| compound | symmetry | theory | result |
|---|---|---|---|
| GeMn2Ni2Te | P-4m2 | r²SCAN | net moment 8.07 μB/formula unit |
| Au4CuIn20LiNaRh5 | Cm | r²SCAN | magnetic moment 0.00 μB/formula unit |